## thallium lead thorium sulfide Tl2PbThS4 [P2/m, No. 10]
r2SCAN+rVV10 results
hole mass (along b): 0.23 m_e
hole mass (at 3° from [101]): 0.30 m_e
hole mass (at 7° from [10−1]): 3.0 m_e

## Ti-Ru-Au compound Ti3Ru2Au [P4/mmm, No. 123]
DFT-r2SCAN results
plasma frequency: 4.02 eV
rms Fermi velocity: 3.66 ×10⁵ m/s
resistivity times mean free path: 12.2 ×10⁻¹⁶ Ω m²
lowest plasma frequency: 3.31 eV
highest plasma frequency: 4.33 eV
resistivity times mean free path along best axis: 10.9 ×10⁻¹⁶ Ω m²

## TlYMo2O8 [P-3m1]
DFT-r2SCAN results
quadrupole coupling size (Mo): 0.516 MHz
highest NQR line (Mo): 0.155 MHz

## (0 1 0) Al2Cs2P2S surface [C2/m, No. 12], 5.9 Å film
WC results
surface ionization energy: 3.73 eV

## barium manganese fluoride BaMn2F6 [P-31m, No. 162]
LDA+U results
largest spin moment on one atom: 4.544 μB

## Mn-Ni-Ga compound MnNi14Ga [Amm2, No. 38]
DFT-r2SCAN results
resistivity times mean free path along worst axis: 12.3 ×10⁻¹⁶ Ω m²
spin polarisation of current: 56 %

## La8IrAg2 [C2/m]
DFT-r2SCAN results
reflectance (450 nm): 58 %
reflectance (550 nm): 65 %
reflectance (633 nm): 67 %
reflectance (650 nm): 67 %

## scandium tantalum sulfide ScTa3S6 [R32, No. 155]
DFT-HSE06 results
theoretical least direct gap: 1.14 eV
density: 6.86 g/cm³
energy above competing phases: 26 meV/atom